1. orthorhombic Co2S3 in Pbcn: r2SCAN mean atoms-in-molecules (AIM) basin volume for Co 9.2 Å³, mean atoms-in-molecules (AIM) basin volume for S 16.4 Å³
2. monoclinic GeO2: r2SCAN mean atoms-in-molecules (AIM) basin volume for Ge 6.0 Å³, mean atoms-in-molecules (AIM) basin volume for O 10.8 Å³
3. monoclinic Pd5Au4 in C2/m: r2SCAN mean atoms-in-molecules (AIM) basin volume for Pd 15.1 Å³, mean atoms-in-molecules (AIM) basin volume for Au 17.2 Å³
4. triclinic MgAl2TeSe3 in P1: r²SCAN+rVV10 mean atoms-in-molecules (AIM) basin volume for Mg 7.1 Å³, mean atoms-in-molecules (AIM) basin volume for Al 6.7 Å³, mean atoms-in-molecules (AIM) basin volume for Te 47.6 Å³, mean atoms-in-molecules (AIM) basin volume for Se 40.1 Å³
5. tetragonal Sr2CaAg4Zn3 in P-4m2: r2SCAN mean atoms-in-molecules (AIM) basin volume for Sr 20.9 Å³, mean atoms-in-molecules (AIM) basin volume for Ca 15.1 Å³, mean atoms-in-molecules (AIM) basin volume for Ag 28.5 Å³, mean atoms-in-molecules (AIM) basin volume for Zn 22.2 Å³
6. C15H11F2NO in P-1: r²SCAN+rVV10 mean atoms-in-molecules (AIM) basin volume for C 9.9 Å³, mean atoms-in-molecules (AIM) basin volume for H 6.0 Å³, mean atoms-in-molecules (AIM) basin volume for O 18.0 Å³, mean atoms-in-molecules (AIM) basin volume for N 13.4 Å³, mean atoms-in-molecules (AIM) basin volume for F 15.5 Å³
7. hexagonal Ce2Ni7 in P63/mmc: r2SCAN mean atoms-in-molecules (AIM) basin volume for Ce 18.1 Å³, mean atoms-in-molecules (AIM) basin volume for Ni 12.7 Å³
8. hexagonal Y6NiGe2 in P-62m: r2SCAN mean atoms-in-molecules (AIM) basin volume for Y 19.8 Å³, mean atoms-in-molecules (AIM) basin volume for Ni 34.2 Å³, mean atoms-in-molecules (AIM) basin volume for Ge 36.9 Å³
9. monoclinic La4Pt2Cu5 in P2/m: r2SCAN mean atoms-in-molecules (AIM) basin volume for La 22.8 Å³, mean atoms-in-molecules (AIM) basin volume for Pt 25.1 Å³, mean atoms-in-molecules (AIM) basin volume for Cu 21.1 Å³
10. tetragonal CsSn2Cl5 in I4/mcm: r²SCAN+rVV10 mean atoms-in-molecules (AIM) basin volume for Cs 36.0 Å³, mean atoms-in-molecules (AIM) basin volume for Sn 22.3 Å³, mean atoms-in-molecules (AIM) basin volume for Cl 31.3 Å³
11. Mg3Ni8In in R3m: r2SCAN mean atoms-in-molecules (AIM) basin volume for Mg 5.6 Å³, mean atoms-in-molecules (AIM) basin volume for Ni 15.2 Å³, mean atoms-in-molecules (AIM) basin volume for In 17.6 Å³
12. La2Ni3RhSb4 in P-4m2: r2SCAN mean atoms-in-molecules (AIM) basin volume for La 22.1 Å³, mean atoms-in-molecules (AIM) basin volume for Ni 15.4 Å³, mean atoms-in-molecules (AIM) basin volume for Rh 20.4 Å³, mean atoms-in-molecules (AIM) basin volume for Sb 23.9 Å³